Calculated properties

La<sub>2</sub>Zn<sub>3</sub> (space group Fdd2) / r2SCAN meta-GGA / hyperbolic bandwidth: 0.00 eV / average interband ε₂ between 800 and 2500 nm: 55
LaNi9Si3 (space group C2/m) / r2SCAN meta-GGA / hyperbolic bandwidth: 0.00 eV / average interband ε₂ between 800 and 2500 nm: 49
Ru<sub>3</sub>RhAl<sub>4</sub> (space group P4/mmm) / r2SCAN meta-GGA / hyperbolic bandwidth: 0.00 eV / average interband ε₂ between 800 and 2500 nm: 15
La<sub>2</sub>ScGa (space group P2<sub>1</sub>/m) / r2SCAN meta-GGA / hyperbolic bandwidth: 0.00 eV / average interband ε₂ between 800 and 2500 nm: 45
YMg<sub>8</sub>Zn<sub>4</sub> (space group I4/mmm) / r2SCAN meta-GGA / hyperbolic bandwidth: 0.00 eV / average interband ε₂ between 800 and 2500 nm: 61
Sr<sub>2</sub>Pt<sub>3</sub>InSi<sub>4</sub> (space group P-4m2) / r2SCAN meta-GGA / hyperbolic bandwidth: 0.00 eV / average interband ε₂ between 800 and 2500 nm: 26
Y<sub>3</sub>RuIr<sub>2</sub>In<sub>2</sub>Sn (space group Amm2) / r2SCAN meta-GGA / hyperbolic bandwidth: 0.00 eV / average interband ε₂ between 800 and 2500 nm: 42
Sr<sub>2</sub>Ni<sub>3</sub>PtSn<sub>4</sub> (space group P-4m2) / r2SCAN meta-GGA / hyperbolic bandwidth: 0.00 eV / average interband ε₂ between 800 and 2500 nm: 38
Cu<sub>2</sub>IrO<sub>6</sub> (space group Pnnm) / r2SCAN meta-GGA / hyperbolic bandwidth: 0.00 eV / average interband ε₂ between 800 and 2500 nm: 29
La<sub>2</sub>Pt<sub>3</sub>Ga (space group Fmmm) / r2SCAN meta-GGA / hyperbolic bandwidth: 0.00 eV / average interband ε₂ between 800 and 2500 nm: 40
Sr3Zn2In9 (space group Immm) / r2SCAN meta-GGA / hyperbolic bandwidth: 0.00 eV / average interband ε₂ between 800 and 2500 nm: 47
SrCu<sub>2</sub>Zn (space group R3m) / r2SCAN meta-GGA / hyperbolic bandwidth: 0.00 eV / average interband ε₂ between 800 and 2500 nm: 28